Calculated properties

* MgO [Fm-3m]: PBEsol volume of the conventional unit cell 74.60 Å³, number of atoms in the cell 8
* AgF2 [Cmce]: optB88-vdW volume of the unit cell (12 atoms) 172.6 Å³
* C10H6N2O4 [P-1]: rVV10 cell volume 437.7 Å³, number of atoms in the cell 44, volume per atom 9.948 Å³
* GaAlNP [P3m1]: PBEsol unit-cell volume 60.11 Å³, number of formula units Z 1, volume per atom 15.03 Å³